Computed values

[HSE06+SOC] barium calcium vanadium oxide BaCa2V2O8 in R-3, holes (remark: The holes are so heavy that they may hop rather than move in bands, which the calculation assumes): Seebeck coefficient at 900 K (doping 1e+18 per cm³) = 900 μV/K, Seebeck coefficient at 900 K (doping 1e+19 per cm³) = 702 μV/K, Seebeck coefficient at 900 K (doping 1e+20 per cm³) = 504 μV/K, Seebeck coefficient at 900 K (doping 1e+21 per cm³) = 305 μV/K
[DFT-r2SCAN] Pb2(PO4)I in P21/c: electron Frohlich coupling = 3.35, electron polaron binding = 99 meV, electron polaron mass = 1.2 m_e, hole Frohlich coupling = 6.58, mean longitudinal polar phonon = 28 meV
[r2SCAN+rVV10] Ge0.31Sb0.33Se0.36 glass (remark: a learned potential made the glass): density = 5.31 g/cm³
[DFT-r2SCAN] Ni-Pt-Bi compound NiPt5Bi in P4/mmm: calculated band gap = 0.00 eV
[DFT-r2SCAN] NiCr2S4 in C2/m: formation energy = -0.89 eV/atom
[DFT-r2SCAN] barium magnesium pyrophosphate in P2_1/c: highest polar longitudinal frequency = 1226 cm-1
[r2SCAN+D3(BJ)+SOC] CdZnSeTe in P3m1, -3% biaxial strain in the (0001) plane: volume = 27.1 Å³/atom
[DFT-r2SCAN] lanthanum silver fluoride LaAg2F6 in C2/m, (001) face, Ag termination above F: moment within spheres of topmost atoms (Ag) = 0.23 μB